* La3Tl3Se2STe3 (Cm, #8): HSE06 calculated band gap 2.02 eV